Simulation summary

| Compound | Space group | System | Functional | Remark | Result |
|---|---|---|---|---|---|
| Pd3Se4 | Fd-3m | - | optB86b-vdW | - | cell volume per atom 21 Å3/atom |
| Al2InPSb2 | #8 | - | DFT (r2SCAN) | - | directional harmonic mean hole mass ⟨1/m_h*⟩⁻¹ 0.389 m_e |
| thorium nickel hydride (ThNi2H2) | #191 | - | DFT (r2SCAN) | - | interband part of Im ε(ω) at a photon energy of 3 eV 7.9; interband part of Im ε(ω) at a photon energy of 5 eV 8.2 |
| Ag5Zn | R32 | - | DFT (r2SCAN) | - | number of 4d electrons per silver atom in filled states 9.9; centre of gravity of the occupied Ag 4d states with respect to the Fermi energy -4.89 eV; number of 3d electrons per zinc atom in filled states 10; centre of gravity of the occupied Zn 3d states with respect to the Fermi energy -7.61 eV |
| Sr5Ge2Bi2 | Cmce | - | r2SCAN+rVV10 | - | density of electronic states at ε_F 0.15 per eV per atom |
| NdRbP4O12 | #14 | - | DFT (r2SCAN) | - | electron effective mass m* 0.60 m_e |
| a-Si0.3Zr0.11Te0.59O2 | - | - | r2SCAN+rVV10 | a learned potential made the glass | density 4.675 g/cc; Young's modulus E 56.427 GPa; mean cationic coordination number ⟨CN⟩ 4.274; average bond length 1.888 Å; formation energy -1.913 eV per atom |
| Ba4SnBi intermetallic | #141 | - | DFT (r2SCAN) | - | ΔH_f -0.9 eV per atom |
| zirconium titanium nickel arsenide (Zr2TiNi4As4) | #6 | - | DFT (r2SCAN) | metallic, and in good metals electrons carry most of the heat | B/G 2.00; longitudinal sound velocity 5.72 km s⁻¹; v_t 3.13 km s⁻¹; average speed of sound 3.49 km s⁻¹; T_D 417 K; amorphous limit of the lattice thermal conductivity 1.1 W/mK |
| FeGeOS | #29 | at T = 300 K | DFT (r2SCAN) | - | a-axis lattice thermal conductivity of a single 100 nm grain 1.1 W/mK; intragrain lattice thermal conductivity along b for a grain size of 100 nm 1.8 W/mK; κ_L along c in a single 100 nm grain 2.1 W/mK |
| hexagonal La (0001) on top of tetragonal TaP (001), fit 3 | - | - | r2SCAN+rVV10 | - | shortest interatomic distance across the interface 3.15 Å; ΔΦ (La relative to TaP) -1.20 eV |
| orthorhombic Mo3Cr2O12 | - | - | r2SCAN+DMFT at 600 K | - | proportion of states on the magnetic ions at the poorer edge of the DMFT band gap, defined as 0 if the gap is absent or set by a broad band 34 % |
| CaAs2O6 | #162 | temperature: 300 | Boltzmann equation in r2SCAN | - | average lattice thermal conductivity at room temperature from the Boltzmann transport equation with r2SCAN 17.05 W/mK; minimum over directions of the r2SCAN lattice thermal conductivity (LTC) at room temperature 7.80 W/mK; ratio of maximum to minimum directional lattice thermal conductivity at room temperature from the Boltzmann transport equation with the r2SCAN functional 2.79; ⟨Γ/ω⟩ (phonon BTE, r2SCAN, 300 K) 0.85 %; coherence fraction κ_C/(κ_P + κ_C) at room temperature from r2SCAN BTE calculations 1.92 % |
| titanium platinum silicide (TiPtSi) | #216 | - | DFT (r2SCAN) | signs depend on the cell's orientation | piezoelectric tensor component e14 0.30 C/m² |
| ordered Ge0.375Sn0.625 | #42 | - | vdW-DF3-opt1 | - | theoretical VBM–CBM gap 0.0 eV |
| In | Im-3m | - | rSCAN | - | N(E) within ~0.2 eV of E_F 0.442 states/eV per atom; mean magnitude of the group velocity on the Fermi surface 15.97 10⁵ m/s |
| AlNb2Mo2W intermetallic | #8 | - | DFT (PBEsol) | - | theoretical VBM–CBM gap 0.0 eV |
| Rh2Ge | Fm-3m | - | DFT (PBEsol) | - | theoretical VBM–CBM gap 0.0 eV |
| TaVNi12Ga2 intermetallic | #139 | - | MACE-MPA-0 (machine-learned potential) | without LO-TO splitting | highest-frequency Γ mode without LO–TO splitting 266 cm^-1 |
| cubic AlSb (110) on top of chalcopyrite AgGaTe2 (110), fit 3 | - | - | r2SCAN+rVV10 | - | work of separation W_sep 0.57 J/m^2; shortest interatomic distance across the interface 2.42 Å; interfacial dipole 0.00 eV |
| TiAu2Cu intermetallic | #123 | - | DFT (r2SCAN) | - | lowest ω_opt(Γ) (< 0 if imaginary) 78.65 cm^-1 |
| manganese rhodium tin oxide (MnRhSnO6) | #102 | - | r2SCAN+U | - | bulk modulus 230 GPa |
| V5CrGa2 intermetallic | #139 | - | DFT (r2SCAN) | - | electric field gradient V_zz at Cr 4.49 ×10²¹ V/m²; η of the EFG at Cr 0.00; magnitude of C_Q(Cr) 16.3 MHz; highest nuclear quadrupole resonance frequency of chromium 8.14 MHz; electric field gradient V_zz at Ga -4.12 ×10²¹ V/m²; η of the EFG at Ga 0.00 |
| ordered Mg0.5Zn0.5Ag3 | #187 | - | DFT (r2SCAN) | - | interband part of Im ε(ω) at a photon energy of 0.5 eV 32; interband part of Im ε(ω) at a photon energy of 0.75 eV 20; interband part of Im ε(ω) at a photon energy of 1 eV 37; interband part of Im ε(ω) at a photon energy of 1.25 eV 23; interband part of Im ε(ω) at a photon energy of 1.5 eV 11; interband part of Im ε(ω) at a photon energy of 2 eV 3.2 |
| SrAgZnSn2 intermetallic | #119 | - | DFT (r2SCAN) | - | σ_abs/V for a small spherical nanoparticle in water at λ = 400–700 nm 12 μm²/μm³; σ_abs/V for a small spherical nanoparticle in water at λ = 700–1350 nm 7.5 μm²/μm³ |
| CaCdBr4 | C2/m | - | r2SCAN+rVV10 | - | effective mass of electrons along the crystallographic b axis 0.32 m_e; effective electron mass at 19° to the c direction 0.35 m_e; m_e* at 19° from the (100) plane normal 0.53 m_e |
| Sc2Pt9Sb | P4/mmm | - | DFT (r2SCAN) | - | interband part of Im ε(ω) at a photon energy of 3 eV 22; interband part of Im ε(ω) at a photon energy of 5 eV 8.8 |
| CaRhSn | P4/nmm | - | DFT (r2SCAN) | - | worst-axis ρ_0λ 22.9 ×10⁻¹⁶ Ω m² |
| Ti2Zr2GeSi | #99 | - | DFT (PBEsol) | - | lowest ω_opt(Γ) (< 0 if imaginary) 131.3 cm^-1 |
| lead zirconium oxide (PbZrO3) | #8 | hole transport | HSE06 + SOC | - | S (300 K, doping 1e+18 cm⁻³) 471 μV K⁻¹; S (300 K, doping 1e+19 cm⁻³) 279 μV K⁻¹; S (300 K, doping 1e+20 cm⁻³) 134 μV K⁻¹; S (300 K, doping 1e+21 cm⁻³) 55 μV K⁻¹ |
| MgZrIn6 | P4/mmm | - | DFT (r2SCAN) | - | density of electronic states at ε_F 0.43 per eV per atom |
| Ge5SSeTe3 | #8 | (001) biaxial strain, ε = -1% | PET-OMAD-S (machine-learned potential) | - | cell volume per atom 24 Å3/atom |